Simulation summary

* ZrWMo (space group Imma), (110) surface, ending in half a plane of WMo over Zr: r²SCAN outward relaxation of surface W atoms relative to the slab center -0.28 Å, outward relaxation of surface Mo atoms relative to the slab center -0.15 Å
* RhPdP (space group P4/nmm, tetragonal): r²SCAN cell volume per atom 14.4 Å³ per atom
* Ba3YN3 (space group Cmc2_1, orthorhombic): r²SCAN E_form -0.92 eV/atom
* ordered Sc0.5Al0.5N (space group P6_3mc, hexagonal): r2SCAN+rVV10 computed VBM–CBM gap 3.29 eV
* Al7BN8 (space group Cm, monoclinic), Hf at the Al position (Hf_Al), on the 4b lattice site at 0.34, 0.24, 0.17: r2SCAN with HSE06 band edges zero-phonon line for hole capture in charge state 0 3.86 eV
* RbIF6 (space group R-3, rhombohedral): r2SCAN+D3(BJ)-ATM (remark: without LO-TO splitting) ω_max(Γ) 568 1/cm
* Sr2AlSbTe5 (space group Cmc2_1, orthorhombic), at T = 300 K: r2SCAN+rVV10 κ_L along a in a single 100 nm grain 1.4 W/m·K, lattice thermal conductivity κ_L of an individual 100 nm crystallite along the b axis 0.42 W/m·K, c-axis lattice thermal conductivity of a single 100 nm grain 0.57 W/m·K
* CaSc2O4 (space group Fd-3m, cubic), N at the O position (N_O): r2SCAN with HSE06 band edges (remark: further charges may be stable) ZPL of the conduction-band-to-defect transition (initial charge state 0) 3.38 eV, lattice relaxation energy for electron capture by the 0 charge state 1.12 eV, average phonon energy for electron capture in charge state 0 61 meV, lower limit of the Huang-Rhys parameter for electron capture at q = 0 18.4, classical nonradiative multiphonon (NMP) barrier for electron capture in charge state 0 1.13 eV, PL peak position for radiative electron capture by the 0 charge state 2.26 eV
* wurtzite GaN (space group P6_3mc, hexagonal), C–Zn defect pair (C_N–Zn_Ga): HSE metastable (4+/3+) transition level above the valence band 0.98 eV, metastable (4+/3+) transition level below the conduction band 2.22 eV, metastable (3+/2+) triple donor level above the valence band 0.61 eV, metastable (3+/2+) triple donor level below the conduction band 2.59 eV, metastable (2+/+) double donor level above the valence band 1.66 eV, metastable (2+/+) double donor level below the conduction band 1.54 eV
* AgAu (space group Pmma): r²SCAN shortest Ag–Ag distance 2.86 Å, shortest Au–Au distance 2.86 Å
* α-GeTe (space group R3m), Te on Ge's site, in the growth that favours it most: r2SCAN+rVV10 with HSE06 band edges (remark: further charges may be stable) defect formation enthalpy with the Fermi energy at midgap 1.12 eV
* FeSeS (space group P2_1/c, monoclinic): r²SCAN elastic constant C11 305 GPa, elastic constant C12 40.3 GPa, elastic constant C13 58.8 GPa, elastic constant C22 355 GPa, elastic constant C23 38.6 GPa, elastic constant C33 309 GPa